DFT results

Formula; Symmetry; System; Functional; Remark; Result; lab value
Fr2 H3 K1; #71; -; r²SCAN; -; bandgap (r2SCAN, SOC not included) 2.55 eV; -
purple plague (gold dialuminide); -; -2% isotropic strain within the (111) plane; r²SCAN; -; "lattice parameter a 5.965 Å; calculated density 7.862 g/cm3; mean nearest-neighbour distance 2.576 Å; shortest center-to-vertex distance in the Au coordination polyhedron 2.576 Å; d_max from Au to its first coordination shell 2.606 Å; perpendicular strain ε⊥ along the (111) normal 1.938 %"; "unstrained AuAl2 (fcc, Fm-3m): density 7.71 g/cm³ (X-ray density from lattice constant); unstrained AuAl2 (fluorite, Fm-3m): a = 6 Å (298 K)"
Sb1 Sr1 Y1; #139; -; r²SCAN+rVV10; -; density of states at the Fermi level 0.59 per eV per atom; -
Au2 Mg1 O4 Pt1; #10; -; r²SCAN+SOC; The undoped crystal's own electrons and holes change the coefficient by 10 μV/K or more up to 10¹⁹ per cm³ at 300 K, up to 10¹⁹ at 600 K and up to 10²⁰ at 900 K, and the second set's often at heavier doping and lower temperature too. Those values hang on the gap, and on giving electrons and holes the same relaxation time. r2SCAN usually makes a gap too narrow. HSE06 gives these bands a gap of 0.75 eV; "intrinsic thermopower along the third most conductive direction at room temperature -125 μV/K; intrinsic thermopower along the third most conductive direction at 600 K -136 μV/K; intrinsic thermopower along the third most conductive direction at 900 K -154 μV/K"; -
Ca2 Ga1 Sb1 Se5; #36; -; r²SCAN+rVV10; -; "average Ca Bader charge 1.53 e; average Ga Bader charge 1.02 e; average Sb Bader charge 1.05 e; average Se Bader charge -1.03 e"; -
Ti2Co2Pd2GaAl; P-4m2; -; HSE; -; calculated bandgap energy 0.0 eV; -
Al1 Cr2 Ru3; #164; -; GGA-PBEsol; -; total magnetic moment per atom 0.0 μB/atom; -
PdTe₂/SnS monolayer contact; -; -; r²SCAN+rVV10 with HSE06 band edges; this method failed a lab check: a barrier's change between two contacts, against spectra; "electron injection barrier 1.294 eV; hole injection barrier 0.843 eV"; -